SrMg<sub>2</sub>O<sub>3</sub> (No. 63)
functional: r2SCAN
net magnetic moment μ: 0.00 μB/atom

MnVSe<sub>3</sub> (No. 11), +2.25% equibiaxial strain in (001)
functional: LDA
net magnetic moment μ: 0.00 μB/atom

Rb<sub>4</sub>La<sub>3</sub>PuSe<sub>8</sub> (No. 166)
functional: r2SCAN+rVV10
net magnetic moment μ: 0.31 μB/atom

Hf3TiC4 (R-3m)
functional: r2SCAN
net magnetic moment μ: 0.00 μB/atom

Bi<sub>2</sub>PuO<sub>4</sub>Cl (No. 123)
functional: r2SCAN
net magnetic moment μ: 0.60 μB/atom

Fe3B (I-42m)
functional: HSE06
net magnetic moment μ: 2.06 μB/atom

HfMoAl<sub>6</sub> (No. 123)
functional: r2SCAN
net magnetic moment μ: 0.00 μB/atom

Sc<sub>4</sub>Bi<sub>3</sub>Te (No. 65)
functional: r2SCAN+rVV10
net magnetic moment μ: 0.00 μB/atom

chalcopyrite InAlAs2 (I-42d)
functional: r2SCAN+rVV10
net magnetic moment μ: 0.00 μB/atom

KLi<sub>2</sub>CuF<sub>8</sub> (No. 2)
functional: r2SCAN
net magnetic moment μ: 0.00 μB/atom

potassium plumbate (No. 36)
functional: r2SCAN
net magnetic moment μ: 0.00 μB/atom

BaYNiO4 (I4mm)
functional: r2SCAN+U
net magnetic moment μ: 0.14 μB/atom

Si<sub>29</sub>Te (No. 82)
functional: r2SCAN
net magnetic moment μ: 0.00 μB/atom

Mn<sub>3</sub>Co<sub>4</sub>Ge (No. 139)
functional: r2SCAN
net magnetic moment μ: 1.63 μB/atom

Rb<sub>3</sub>U<sub>2</sub>PuO<sub>9</sub> (No. 156)
functional: r2SCAN+U
net magnetic moment μ: 0.00 μB/atom

Ti<sub>3</sub>TeS<sub>5</sub> (No. 156)
functional: r2SCAN+rVV10
net magnetic moment μ: 0.00 μB/atom

B2 CoHf (No. 221)
functional: r2SCAN-L
net magnetic moment μ: 0.48 μB/atom

clinopyroxene magnesium metagermanate
functional: r2SCAN+rVV10
net magnetic moment μ: 0.00 μB/atom

CuSb(PO<sub>4</sub>)<sub>2</sub> (No. 11)
functional: r2SCAN
net magnetic moment μ: 0.00 μB/atom

RuRhAl4 (P4/mmm)
functional: r2SCAN
net magnetic moment μ: 0.00 μB/atom

Cr<sub>2</sub>Ni<sub>5</sub>Ir<sub>2</sub> (No. 2)
functional: r2SCAN
net magnetic moment μ: 0.00 μB/atom

Na<sub>2</sub>MnAuBr<sub>6</sub> (No. 1)
functional: r2SCAN+U+rVV10
net magnetic moment μ: 0.40 μB/atom

TaRuCoGa (No. 216), ε<sub>biax</sub> = +2% in the (111) plane, all other strains zero
functional: LDA (VWN)
net magnetic moment μ: 0.20 μB/atom

CuTaO<sub>3</sub> (No. 167)
functional: r2SCAN
net magnetic moment μ: 0.00 μB/atom

Li2ReBr6 (P-31m)
functional: rVV10
remark: not the ground state
net magnetic moment μ: 0.33 μB/atom

Ir4CoAl5 (P4/mmm), (110) surface, 8.4 Å film
functional: PBEsol
net magnetic moment μ: 0.01 μB/atom

V3Rh6Ga (P21/m)
functional: r2SCAN
net magnetic moment μ: 0.00 μB/atom

Cr<sub>3</sub>Pd<sub>12</sub>Al (No. 123)
functional: r2SCAN
net magnetic moment μ: 0.00 μB/atom

Sr2Cu2ZnO2S2 (I4/mmm)
functional: PBEsol
net magnetic moment μ: 0.00 μB/atom

Rb<sub>3</sub>Sc<sub>3</sub>PaTe<sub>8</sub> (No. 166)
functional: r2SCAN+rVV10
net magnetic moment μ: 0.07 μB/atom

K<sub>2</sub>CoV<sub>2</sub>O<sub>7</sub> (No. 113)
functional: r2SCAN+U
net magnetic moment μ: 0.25 μB/atom

MgRu<sub>2</sub>Ir<sub>3</sub> (No. 123)
functional: r2SCAN
net magnetic moment μ: 0.00 μB/atom